Computed values

r²SCAN+U shifted to the HSE06 gap predicts that MnNa2CsO4 (No. 121) has an onset of direct absorption at 1 per μm of 3.72 eV, a calculated onset above band gap of 0.06 eV, an onset of direct absorption at 10 per μm of 3.81 eV, a direct absorption at 589 nm of 0.00 per μm and an efficiency of an ideal solar cell 0.5 μm thick by direct absorption of 0.5 %.

r²SCAN shifted to the HSE06 gap predicts that TlS2IO8 (No. 12) has an onset of direct absorption at 1 per μm of 4.22 eV, a calculated onset above band gap of 0.23 eV, an onset of direct absorption at 10 per μm of 4.38 eV, a direct absorption at 589 nm of 0.00 per μm and an efficiency of an ideal solar cell 0.5 μm thick by direct absorption of 0.0 %.

r²SCAN+U+rVV10 shifted to the HSE06 gap predicts that Cs3Rb3MnCl8 (R-3m) has an onset of direct absorption at 1 per μm of 5.64 eV, a calculated onset above band gap of 0.89 eV, an onset of direct absorption at 10 per μm of 6.80 eV, a direct absorption at 589 nm of 0.00 per μm and an efficiency of an ideal solar cell 0.5 μm thick by direct absorption of 0.0 %.

r²SCAN+U shifted to the HSE06 gap predicts that Pb4Fe3O8Br (P4/mmm) has an onset of direct absorption at 1 per μm of 2.92 eV, a calculated onset above band gap of 0.20 eV, an onset of direct absorption at 10 per μm of 3.64 eV, a direct absorption at 589 nm of 0.00 per μm and an efficiency of an ideal solar cell 0.5 μm thick by direct absorption of 5.2 %.